First-principles data

We ran HSE on triclinic Mg₁₁Ga₁₈S₃₆ (magnesium gallium sulfide) [P1] and found that its theoretical electronic band gap is 3.52 eV.